Calculated properties

Formula, Space group, Theory, Result
Ga2AlP3, No. 156, DFT-LDA, volume of the unit cell 118.9 Å³; number of atoms in the cell 6
Bi2O2Te, No. 139, PW91, volume of the unit cell (10 atoms) 207.4 Å³